Calculated properties

crystal  space group  theory  result
BaSnS₃  C2/m, no. 12  DFT (PBEsol)  unit cell volume 501.8 Å³; number of formula units Z 4; volume per atom 25.09 Å³
KNdTe₂  R3̄m, no. 166  r²SCAN+rVV10  conventional cell volume (hexagonal axes, Z = 3) 444.5 Å³; volume per atom 37.04 Å³
CaSnCd₂O₄  Pm, no. 6  MACE-MPA-0+D3(BJ) (machine-learned potential)  cell volume (Z = 1) 134.0 Å³
AcAuTl  F4̄3m, no. 216  DFT (r2SCAN)  cell volume V 378.5 Å³; number of atoms in the cell 12
Nb₃Ti₃Ge₂Si  P6̄2m, no. 189  hybrid DFT (HSE06)  conventional cell volume (Z = 1) 144.3 Å³; volume per atom 16.04 Å³
CsC₇Te  R3̄, no. 148  r²SCAN+rVV10  unit cell volume (hexagonal axes, Z = 6) 1037 Å³
Pb2HgS2I2  C2/m  r²SCAN+rVV10  unit cell volume 447.3 Å³; number of formula units Z 2
CdZnTe₂  P3m1, no. 156  SevenNet-l3i5 (machine-learned potential)  volume of the unit cell 132.1 Å³; number of formula units Z 1